First-principles data

According to r²SCAN, cubic titanium(IV) carbide has a cell volume of 81.06 Å³, a number of atoms in the cell of 8 and a volume per atom of 10.13 Å³.

According to r²SCAN, AlRe₂Ti₃B₄ (P6₃/mmc) has a unit cell volume (20 atoms) of 225.0 Å³.

At the GGA-PBEsol level, ZnBeSeTe (P3m1) shows a volume of the conventional unit cell of 89.44 Å³ and a number of formula units Z of 1.

At the r²SCAN level, NpUB₄ (P6/mmm) shows a unit cell volume (6 atoms) of 67.62 Å³ and a volume per atom of 11.27 Å³.

According to LDA, HfTa3Al2C2 (P3m1) has a unit-cell volume of 114.8 Å³ and a number of atoms in the cell of 8.

According to WC, antiperovskite SnCa₃O (Pm-3m) has a unit cell volume (5 atoms) of 109.3 Å³.

According to PET-MAD-S 1.6 (machine-learned potential), InBSbAs (R3m) has a cell volume (hexagonal axes) of 267.1 Å³ and a number of atoms in the cell of 12.

At the r²SCAN level, InScAl2O6 (P21/c) shows a unit cell volume (20 atoms) of 217.9 Å³.

At the r²SCAN+rVV10 level, SrTlI₃ (Pnma) shows a unit cell volume (Z = 4) of 850.4 Å³.

At the r²SCAN level, Ga₇Pd₂Mg₃ (R-3m) shows a unit-cell volume (hexagonal axes) of 625.3 Å³ and a number of atoms in the cell of 36.

According to r²SCAN+U, LiCr2VO7 (P1) has a volume of the unit cell (Z = 1) of 126.6 Å³.

At the PET-MAD-S 1.6 (machine-learned potential) level, wurtzite InN (P63mc) shows a conventional cell volume of 62.19 Å³ and a number of atoms in the cell of 4.

At the LDA level, Al₃GaN₂P₂ (Pm) shows a cell volume V (8 atoms) of 116.7 Å³.

At the r²SCAN level, FeWV₆ (Amm2) shows a unit-cell volume of 212.5 Å³ and a number of formula units Z of 2.

At the r²SCAN level, In₂Pd₈Te (P4/mmm) shows a unit cell volume (Z = 1) of 186.1 Å³.

According to GGA-PBE, Zn2SSe (P-4m2) has a unit cell volume of 86.97 Å³ and a number of formula units Z of 1.

At the r²SCAN level, Rh₁₂Na₂Si₇ (P-6) shows a conventional cell volume of 304.1 Å³ and a number of atoms in the cell of 21.

At the vdW-DF2 level, pseudo-hollandite Cr₅TlSe₈ shows a unit cell volume of 670.9 Å³, a number of atoms in the cell of 28 and a volume per atom of 23.96 Å³.

At the r²SCAN+rVV10 level, Hg₄TeSeS₂ (I-42m) shows a volume of the unit cell of 457.4 Å³ and a number of formula units Z of 2.

According to MACE-MPA-0 (machine-learned potential), Y2ScGaN4 (R3m) has a unit cell volume (hexagonal axes) of 303.3 Å³ and a number of formula units Z of 3.

At the r²SCAN level, dirhodium trisulfide (Pbcn) shows a cell volume V (20 atoms) of 315.2 Å³.

At the LDA level, AlGa₂BP₄ (I-42m) shows a conventional cell volume of 277.5 Å³ and a number of atoms in the cell of 16.

According to GGA-PBEsol, ScNbO4 (Cmmm) has a unit cell volume (12 atoms) of 141.3 Å³.

According to GGA-PBE, NdLiRb₂H₅ (P4/nmm) has a cell volume of 316.6 Å³ and a number of formula units Z of 2.